Formula  Space group  Case  Theory  Remark  Result
KWO<sub>3</sub>  Pm-3m, cubic  -  r2SCAN+rVV10, harmonic  -  min ω<sub>opt</sub>(Γ) (r2SCAN, < 0 if imaginary) 198 cm^-1; maximum Γ-point phonon frequency ω<sub>max</sub> (r²SCAN, no non-analytic term correction) 618 cm^-1; DFT (r2SCAN) frequency of the lowest-lying period-doubling lattice mode (imaginary taken as negative) 102 cm^-1; wavenumber of the largest imaginary mode at the r²SCAN level (written as negative, 0 if absent) 0 cm^-1; ω<sub>max</sub> (r2SCAN) 840 cm^-1; average phonon frequency ⟨ω⟩ calculated with r2SCAN 357 cm^-1
BaFe(SeO4)2  P-1  -  r2SCAN+U  -  mean vibrational wavenumber of the Ba sublattice 81 cm^-1; mean vibrational wavenumber of the Fe sublattice 195 cm^-1; mean vibrational wavenumber of the Se sublattice 335 cm^-1; mean vibrational wavenumber of the O sublattice 438 cm^-1
Nb<sub>4</sub>AuGeC<sub>2</sub>  P-6m2, hexagonal  -  r²SCAN  -  PDOS(E<sub>F</sub>) of niobium 4d orbitals per eV per atom of Nb 0.82; PDOS(E<sub>F</sub>) of gold 5d orbitals per eV per atom of Au 0.24; PDOS(E<sub>F</sub>) of germanium 4s orbitals per eV per atom of Ge 0.098; PDOS(E<sub>F</sub>) of germanium 4p orbitals per eV per atom of Ge 0.54; PDOS(E<sub>F</sub>) of carbon 2p orbitals per eV per atom of C 0.19
D019 WIr<sub>3</sub>  -  -  r²SCAN  -  superconducting pairing gap 0.058 meV; superconducting London penetration depth 46 nm; superconducting coherence length 1400 nm; γ (with electron-phonon mass enhancement) 6.9 mJ/(K² mol of formula units); N_↑(E<sub>F</sub>) + N_↓(E<sub>F</sub>) 0.52 per eV per atom; free-carrier plasma frequency 5.1 eV
Sc<sub>2</sub>NiGe<sub>3</sub>  Cm, monoclinic  -  r²SCAN  -  ε<sub>2</sub>^inter(0.5 eV) 92; ε<sub>2</sub>^inter(0.75 eV) 54; ε<sub>2</sub>^inter(1 eV) 39; ε<sub>2</sub>^inter(1.25 eV) 31; ε<sub>2</sub>^inter(1.5 eV) 26; ε<sub>2</sub>^inter(2 eV) 23
I-42d CdSnAs2(100) on I-42d CuInTe2(001), fit 2  -  -  r2SCAN+rVV10  -  separation work 1.36 J/m2; min. cross-interface atomic distance 2.36 angstrom; interface dipole barrier 0.10 eV
CsNdZnTe<sub>3</sub>  Cmcm, orthorhombic  -  r2SCAN+rVV10  -  hole eff. mass (a direction) 0.19 m0; m<sub>h</sub>* along b 2.0 m0; hole eff. mass (c direction) 2.1 m0
RuNi<sub>4</sub>Si<sub>10</sub>  R-3m, rhombohedral  -  PET-OMat-S (machine-learned potential)  -  Hill-averaged shear modulus G<sub>H</sub> 35.82 GPa; E<sub>VRH</sub> 99.60 GPa; stiffness matrix element C11 195.0 GPa; stiffness matrix element C12 127.2 GPa; stiffness matrix element C13 122.7 GPa; stiffness matrix element C33 226.9 GPa
In<sub>2</sub>Al<sub>3</sub>P<sub>4</sub>Sb  R3m, rhombohedral  -  PBEsol  -  harmonic average of the effective mass of holes over crystal directions 0.263 m0; Hill-averaged shear modulus G<sub>H</sub> 35.66 GPa; E<sub>VRH</sub> 91.40 GPa; stiffness matrix element C11 123.5 GPa; stiffness matrix element C12 45.40 GPa
UHg<sub>2</sub>  P6/mmm, hexagonal  -  PBEsol  -  D(E) averaged from about 0.2 eV below to about 0.2 eV above E<sub>F</sub> 1.468 states/eV per atom; mean Fermi velocity ⟨v<sub>F</sub>⟩ 1.948 10⁵ m/s; DOS spin polarization near E<sub>F</sub> 62.31 %; largest local magnetic moment (spin contribution) 2.860 μ_B
Ta2NiSi2  Immm  -  r²SCAN  -  atomic volume 14 A^3/atom
CaGaH<sub>5</sub>  P2<sub>1</sub>, monoclinic  biaxial ε<sub>∥</sub> = +1%, (001) plane  HSE06  without LO-TO splitting  ω<sub>max</sub>(Γ) 1947 cm^-1
TeOSe  P2<sub>1</sub>/m, monoclinic  -  PBEsol  -  calculated largest energy gap near the Fermi level 1.136 eV; calculated energy gap between occupied and unoccupied states 1.136 eV
ErReO5  C2221  -  PBE0  4f levels left out  calculated band gap 3.9 eV
cubic perovskite SrNbO3  Pm-3m  -  r²SCAN  -  shear modulus G 90 GPa; Young's modulus E 234 GPa
Cd4HgSSe4  R3m  -0.8% biaxial strain in the (0001) plane  r²SCAN  -  frequency of the lowest Γ-point optical mode (negative values denote imaginary frequencies) 18.82 cm^-1
Ti<sub>3</sub>WO<sub>8</sub>  Immm, orthorhombic  -  vdW-DF2  -  net magnetic moment μ 0.1 Bohr magnetons per atom
Mg2VO4  I41/amd  -  r2SCAN+U  -  elastic compliance sum S<sub>11</sub> + S<sub>12</sub> at 0 K 3.49 1/TPa; elastic compliance constant s<sub>13</sub> at T = 0 K -1.35 1/TPa; elastic compliance constant s<sub>33</sub> at T = 0 K 4.52 1/TPa
NdPdSb  P6<sub>3</sub>/mmc, hexagonal  -  r²SCAN  -  real permittivity ε′ at 633 nm 2.5; optical dielectric constant (imaginary part, 633 nm) 20
Dy<sub>2</sub>OS<sub>2</sub>  Pnma, orthorhombic  substitutional Sm on the Dy site, Wyck. 4c, x/a = 0.04, y/b = 0.25, z/c = 0.21  r2SCAN with HSE06 band edges  4f levels left out  transition level ε(+1/0) measured from the VBM 0.10 eV; transition level ε(+1/0) measured down from the CBM 3.03 eV
MnAuAl  P63/mmc  -  r²SCAN  -  ε<sub>2</sub>^inter(0.5 eV) 47; ε<sub>2</sub>^inter(0.75 eV) 40; ε<sub>2</sub>^inter(1 eV) 37; ε<sub>2</sub>^inter(1.25 eV) 30; ε<sub>2</sub>^inter(1.5 eV) 25; ε<sub>2</sub>^inter(2 eV) 22
Cs<sub>2</sub>Cu<sub>3</sub>IrF<sub>12</sub>  R-3m, rhombohedral  -  r2SCAN shifted to the HSE06 gap  -  calculated blueshift of the absorption onset from the bandgap 0.08 eV; energy at which direct absorption first reaches 10 per micrometre 2.71 eV; direct absorption coefficient at 589 nm 0.00 per μm; photovoltaic efficiency limit of a 0.5 μm film from direct optical transitions 11.5 %
In2Se3-tet/Mo<sub>0.5</sub>W<sub>0.5</sub>Te<sub>2</sub> vdW heterojunction  -  -  r2SCAN+rVV10  -  interlayer binding energy 14.52 meV/Å^2; vdW gap width 3.673 angstrom; interface dipole barrier 0.036 eV
elemental chromium  Im-3m, cubic  under +2.25% shear between [001] and [110]  r²SCAN  -  D(E) averaged from about 0.2 eV below to about 0.2 eV above E<sub>F</sub> 0.620 states/eV per atom; mean Fermi velocity ⟨v<sub>F</sub>⟩ 5.638 10⁵ m/s; energy relative to the unstrained structure 1.392 meV/atom
Zn<sub>2</sub>FeAl<sub>3</sub>O<sub>8</sub>  R-3m, rhombohedral  -  HSE06  -  max abs(m) in Fe atomic spheres 4.04 μ_B
ScPd5Zn4  P4/mmm  -  r²SCAN  -  ħω_p 5.42 eV; rms Fermi velocity ⟨v_F²⟩^(1/2) 7.66 ×10⁵ m/s; bulk resistivity × electron mean free path 13.3 ×10⁻¹⁶ Ω m²; plasma frequency along the direction where it is lowest 3.69 eV; Drude plasma energy (maximum over directions) 6.10 eV; product of resistivity and electron mean free path along the most favourable axis 10.7 ×10⁻¹⁶ Ω m²
CaFe<sub>2</sub>Si<sub>2</sub>  I4/mmm, tetragonal  (105) face  r²SCAN  -  E<sub>vac</sub> − E<sub>F</sub> 3.4 eV
In<sub>4</sub>Bi<sub>3</sub>  R-3, rhombohedral  -  r2SCAN+rVV10  -  reflectance at 450 nm 73 %; reflectance at 550 nm 74 %; reflectance at 633 nm 74 %; reflectance at 650 nm 74 %
O-Y-Si glass (18.2 at.% Y and 18.2 at.% Si, balance O)  -  -  r2SCAN+rVV10  a learned potential made the glass; this method failed its lab check; its conductivities tend to be low  AF thermal conductivity at 300 K 0.749 W/(m·K); thermal diffusivity coefficient at 300 K 0.348 mm²/s
C<sub>12</sub>H<sub>14</sub>Cu<sub>3</sub>N<sub>16</sub>O<sub>6</sub>  P-1, triclinic  -  r2SCAN+rVV10  -  ⟨q<sub>Bader</sub>⟩(Cu) 1.16 e; ⟨q<sub>Bader</sub>⟩(C) 0.67 e; ⟨q<sub>Bader</sub>⟩(O) -1.24 e; ⟨q<sub>Bader</sub>⟩(N) -0.48 e; ⟨q<sub>Bader</sub>⟩(H) 0.25 e
ZnGaSnAs<sub>3</sub>  P222<sub>1</sub>, orthorhombic  -  r2SCAN+rVV10  -  net magnetic moment μ 0.0 Bohr magnetons per atom
Sr6MnO8  Fm-3m  -  r2SCAN+U  without LO-TO splitting  ω<sub>max</sub>(Γ) 477 cm^-1